## K2Np2O7 (Imma)
r2SCAN results
me* (DOS): 2.2 mₑ
effective density of states at the conduction band edge at 300 K: 8.1e+19 cm⁻³
gap to the next-higher conduction band in the same spin channel: 0.02 eV
energy distance to the bottom of the conduction band of opposite spin: 0.09 eV
hole DOS effective mass: 23 mₑ
300 K effective density of valence-band states NV: 2.8e+21 cm⁻³

## monoclinic CuPdTe3 (P21/m)
r²SCAN+rVV10 results
Cu–Te nearest-neighbor distance: 2.51 angstrom
Pd–Te nearest-neighbor distance: 2.67 angstrom

## Mn2FeIrP2 (Pmc21)
r2SCAN results
Fe–P nearest-neighbor distance: 2.17 angstrom
Ir–P nearest-neighbor distance: 2.33 angstrom
Mn–P nearest-neighbor distance: 2.44 angstrom

## triclinic Fe9Ga7O24 (P1)
HSE06 results
calculated E_gap: 3.36 eV

## Co3Zn4 (R-3m), on the lattice of Ir3Zn4
r2SCAN results
average nearest-neighbor distance ⟨dNN⟩: 2.530 angstrom
Co-site bond distance averaged over the first neighbor shell: 2.688 angstrom

## orthorhombic HfSnO4 (Cmmm)
HSE06 results
calculated E_gap: 4.12 eV

## orthorhombic LaNiZnGa2 (Imm2)
r2SCAN results
wavelength of the dip in R(λ): 550 nm
reflectance at the dip: 50 %

## tetragonal K3Ta(O2)4 (I-42m), electrons in the conduction band
r²SCAN+SOC results
thermopower S with 1e+18 carriers/cm³ at 300 K: -628 μV/K
thermopower S with 1e+19 carriers/cm³ at 300 K: -430 μV/K
thermopower S with 1e+20 carriers/cm³ at 300 K: -238 μV/K
thermopower S with 1e+21 carriers/cm³ at 300 K: -83 μV/K